Calculated properties

BaVS₃ (barium vanadium sulfide) [Cc, No. 9] by r²SCAN shifted to the HSE06 gap => long-wavelength refractive index 2.60, electronic part of the relative permittivity (εel) 6.78, n(589 nm) 3.05, double refraction at long wavelengths 0.258, double refraction for 589 nm light 0.450, direct optical absorption onset E_onset at 1 μm⁻¹ 2.19 eV
ordered Cs₀.₂₅Rb₀.₅K₀.₂₅Br [P2/m, No. 10] by r²SCAN+rVV10 shifted to the HSE06 gap => long-wavelength refractive index 1.61, electronic part of the relative permittivity (εel) 2.59, n(589 nm) 1.63, double refraction at long wavelengths 0.001, double refraction for 589 nm light 0.002, constringence 38
Ce1 Cs2 Se6 Tb2 [C2/m, No. 12] by r²SCAN+rVV10 shifted to the HSE06 gap => long-wavelength refractive index 2.29, electronic part of the relative permittivity (εel) 5.24, n(589 nm) 2.57, double refraction at long wavelengths 0.210, double refraction for 589 nm light 0.425, direct optical absorption onset E_onset at 1 μm⁻¹ 2.34 eV
Al1 Gd3 S7 V1 [P6₃, No. 173] by r²SCAN shifted to the HSE06 gap => long-wavelength refractive index 2.50, electronic part of the relative permittivity (εel) 6.27, n(589 nm) 2.66, double refraction at long wavelengths 0.026, double refraction for 589 nm light 0.050, direct optical absorption onset E_onset at 1 μm⁻¹ 2.58 eV
TlTiSnCl6 [C2/c] by r²SCAN+U+rVV10 shifted to the HSE06 gap => long-wavelength refractive index 1.98, electronic part of the relative permittivity (εel) 3.92, n(589 nm) 2.07, double refraction at long wavelengths 0.155, double refraction for 589 nm light 0.210, direct optical absorption onset E_onset at 1 μm⁻¹ 2.68 eV
C6H16ClN [P31c] by r²SCAN+rVV10 shifted to the HSE06 gap => long-wavelength refractive index 1.58, electronic part of the relative permittivity (εel) 2.48, n(589 nm) 1.59, double refraction at long wavelengths 0.008, double refraction for 589 nm light 0.009, constringence 63
Fe1 O6 W1 Zn2 [P2₁/c, No. 14] by r²SCAN+U shifted to the HSE06 gap => long-wavelength refractive index 2.36, electronic part of the relative permittivity (εel) 5.55, n(589 nm) 2.55, double refraction at long wavelengths 0.116, double refraction for 589 nm light 0.129, direct optical absorption onset E_onset at 1 μm⁻¹ 2.28 eV
As2 Bi1 O8 Tl3 [P-3m1, No. 164] by r²SCAN shifted to the HSE06 gap + SOC => long-wavelength refractive index 2.15, electronic part of the relative permittivity (εel) 4.61, n(589 nm) 2.24, double refraction at long wavelengths 0.056, double refraction for 589 nm light 0.072, constringence 16
C₁₄H₁₀MnN₆Ni [C2/m, No. 12] by r²SCAN+rVV10 shifted to the HSE06 gap => long-wavelength refractive index 1.74, electronic part of the relative permittivity (εel) 3.02, n(589 nm) 1.78, double refraction at long wavelengths 0.179, double refraction for 589 nm light 0.189, constringence 23
C₂₃H₁₆ [P-1, No. 2] by r²SCAN+rVV10 shifted to the HSE06 gap => long-wavelength refractive index 1.92, electronic part of the relative permittivity (εel) 3.70, n(589 nm) 2.02, double refraction at long wavelengths 0.436, double refraction for 589 nm light 0.533, constringence 12
Ac1 F6 Li1 Ni1 [P312, No. 149] by r²SCAN+U shifted to the HSE06 gap => long-wavelength refractive index 1.51, electronic part of the relative permittivity (εel) 2.27, n(589 nm) 1.52, double refraction at long wavelengths 0.009, double refraction for 589 nm light 0.009, constringence 87
K2 Se4 Sr1 Th1 [P2/m, No. 10] by r²SCAN+rVV10 shifted to the HSE06 gap => long-wavelength refractive index 2.20, electronic part of the relative permittivity (εel) 4.84, n(589 nm) 2.33, double refraction at long wavelengths 0.119, double refraction for 589 nm light 0.153, constringence 12
Fe1 K1 Se2 [C2/c, No. 15] by r²SCAN+rVV10 shifted to the HSE06 gap => long-wavelength refractive index 2.45, electronic part of the relative permittivity (εel) 6.03, n(589 nm) 2.92, double refraction at long wavelengths 0.239, double refraction for 589 nm light 0.447, direct optical absorption onset E_onset at 1 μm⁻¹ 2.20 eV
Al2 Ba1 O7 Sb2 [R32, No. 155] by r²SCAN shifted to the HSE06 gap => long-wavelength refractive index 1.82, electronic part of the relative permittivity (εel) 3.29, n(589 nm) 1.86, double refraction at long wavelengths 0.085, double refraction for 589 nm light 0.101, constringence 26
Cs2 Np3 Pb1 S8 [R3m, No. 160] by r²SCAN+rVV10 shifted to the HSE06 gap => long-wavelength refractive index 2.21, electronic part of the relative permittivity (εel) 4.90, n(589 nm) 2.39, double refraction at long wavelengths 0.207, double refraction for 589 nm light 0.303, direct optical absorption onset E_onset at 1 μm⁻¹ 2.44 eV
Cs1 Fe1 S2 [Immm, No. 71] by r²SCAN+rVV10 shifted to the HSE06 gap => long-wavelength refractive index 2.21, electronic part of the relative permittivity (εel) 4.86, n(589 nm) 2.40, double refraction at long wavelengths 0.289, double refraction for 589 nm light 0.390, direct optical absorption onset E_onset at 1 μm⁻¹ 2.78 eV
CsK2In3F12 [R-3m] by r²SCAN shifted to the HSE06 gap => long-wavelength refractive index 1.41, electronic part of the relative permittivity (εel) 1.98, n(589 nm) 1.42, double refraction at long wavelengths 0.020, double refraction for 589 nm light 0.021, constringence 78
BiMn2SnO6 [P1] by r²SCAN+U shifted to the HSE06 gap => long-wavelength refractive index 2.26, electronic part of the relative permittivity (εel) 5.09, n(589 nm) 2.40, double refraction at long wavelengths 0.189, double refraction for 589 nm light 0.281, direct optical absorption onset E_onset at 1 μm⁻¹ 2.68 eV
Ag1 Al1 I4 [I-4, No. 82] by r²SCAN shifted to the HSE06 gap + SOC => long-wavelength refractive index 2.04, electronic part of the relative permittivity (εel) 4.17, n(589 nm) 2.12, double refraction at long wavelengths 0.010, double refraction for 589 nm light 0.008, constringence 20
Ag1 Cr2 Ga1 O8 [P-3, No. 147] by r²SCAN shifted to the HSE06 gap => long-wavelength refractive index 2.17, electronic part of the relative permittivity (εel) 4.72, n(589 nm) 2.30, double refraction at long wavelengths 0.025, double refraction for 589 nm light 0.070, constringence 11
C₁₂H₁₈N₄Se₂ [C2/c, No. 15] by r²SCAN+rVV10 shifted to the HSE06 gap => long-wavelength refractive index 1.83, electronic part of the relative permittivity (εel) 3.34, n(589 nm) 1.88, double refraction at long wavelengths 0.330, double refraction for 589 nm light 0.384, constringence 21
Cu2 Fe1 O4 [Imma, No. 74] by r²SCAN+U shifted to the HSE06 gap => long-wavelength refractive index 3.15, electronic part of the relative permittivity (εel) 9.94, n(589 nm) 4.42, double refraction at long wavelengths 0.484, double refraction for 589 nm light 1.128, direct optical absorption onset E_onset at 1 μm⁻¹ 1.71 eV
Co1 Cr2 S3 Se1 [Imm2, No. 44] by r²SCAN shifted to the HSE06 gap => long-wavelength refractive index 3.09, electronic part of the relative permittivity (εel) 9.57, n(589 nm) 4.41, double refraction at long wavelengths 0.038, double refraction for 589 nm light 0.447, direct optical absorption onset E_onset at 1 μm⁻¹ 1.88 eV
F6 I1 Sb1 Se6 [P2/c, No. 13] by r²SCAN+rVV10 shifted to the HSE06 gap => long-wavelength refractive index 2.32, electronic part of the relative permittivity (εel) 5.39, n(589 nm) 2.69, double refraction at long wavelengths 0.345, double refraction for 589 nm light 0.831, direct optical absorption onset E_onset at 1 μm⁻¹ 2.33 eV